| Crystal | Theory | Shortest film–substrate distance [Å] | Interfacial dipole [eV] |
|---|---|---|---|
| I41/amd Mo2N(101) on P63mc GaN(11-20) | r2SCAN+rVV10 | 1.92 | -0.869 |